Q: What does r²SCAN give for rhombohedral Zn$_{17}$ZrCa in R3m (remark: metallic, and in good metals electrons carry most of the heat)?
A: The Pugh's ductility index (B/G) is 1.56, the v$_l$ is 4.97 km/s, the transverse speed of sound is 2.93 km/s, the Debye sound velocity v$_D$ is 3.24 km/s, the Debye temperature θ$_D$ is 390 K and the minimum lattice thermal conductivity is 0.98 W/m-K.

Task: estimate the r²SCAN result for trigonal SnCaTeO$_6$ in P312 (ε_[1$\bar{1}$00] = +1%, uniaxial).
Answer: hole effective mass (harmonic mean over directions) 3.518 m_e, total energy per atom referenced to zero strain 0.701 meV atom⁻¹ and uniaxial stress (+ tensile, − compressive) 1.835 GPa

Task: estimate the r2SCAN shifted to the HSE06 gap result for alpha-quartz-type GaAsO4 in P3121.
Answer: static refractive index n(0) 1.68, high-frequency dielectric constant ε$_∞$ 2.83, RI at 589 nm 1.70, zero-frequency electronic birefringence Δn(0) 0.019, double refraction for 589 nm light 0.019 and Abbe coefficient 51

Task: estimate the r2SCAN+U result for the (100) surface of monoclinic Zr$_2$MnNaF$_{11}$ in C2/m (half a plane of F termination above F).
Answer: surface formation energy 0.34 J/m²

Task: estimate the r2SCAN shifted to the HSE06 gap result for trigonal strontium aluminosilicate (SrAl$_2$Si$_2$O$_8$) in P$\bar{3}$c1.
Answer: photon energy hν at the 1 per micron onset of direct absorption 7.31 eV, computed optical absorption onset relative to E$_g$ 0.74 eV, photon energy hν at the 10 per micron onset of direct absorption 8.26 eV, linear absorption coefficient (direct transitions, 589 nm) 0.00 per μm and ideal solar conversion efficiency of a 0.5 micron thick PV cell without phonon-assisted absorption 0.0 %

Q: What does r2SCAN, against HSE06's band edges give for the Li$_\text{i}$ defect in clinoenstatite (magnesium metasilicate) in P2$_1$/c?
A: The E$_C$ − E$_D$ is 1.17 eV and the deepest defect level measured from the nearest band edge is 1.17 eV.

Task: estimate the r²SCAN result for tetragonal Pd$_{12}$Mg$_3$Sc in P4/mmm.
Answer: scandium 3d occupation number per atom 1.7, centre of gravity of the occupied Sc 3d states with respect to the Fermi energy -2.65 eV, palladium 4d occupation number per atom 9.4 and centre of gravity of the occupied Pd 4d states with respect to the Fermi energy -2.61 eV

Q: What does r²SCAN give for tetragonal Cu$_2$KRbF$_8$ in I$\bar{4}$?
A: The Cu–F nearest-neighbor distance is 1.75 Å, the K–F nearest-neighbor distance is 2.71 Å and the Rb–F nearest-neighbor distance is 2.87 Å.

Task: estimate the r²SCAN result for triclinic vanadium dioxide fluoride (VO$_2$F) in P1.
Answer: C$_{45}$ -7.4 GPa, C$_{46}$ -7.9 GPa and C$_{56}$ 16.9 GPa

Q: What does r²SCAN give for MgZnO2 in Pmc21?
A: The mean net atomic charge of Mg from Bader analysis is 1.73 e, the mean net atomic charge of Zn from Bader analysis is 1.26 e and the mean net atomic charge of O from Bader analysis is -1.50 e.

Q: What does PBEsol+U give for tetragonal CrBa$_3$O$_5$ in I4/mcm (remark: has imaginary modes; without LO-TO splitting)?
A: The maximum zone-center phonon frequency (no LO-TO splitting) is 747 cm⁻¹.

Task: estimate the strained cells' stresses (r2SCAN+rVV10) result for chalcopyrite SnMgSb$_2$ (temperature: 600, bands: hse06, carriers: holes, doping: 19).
Answer: longitudinal modulus used as AMSET input 66 GPa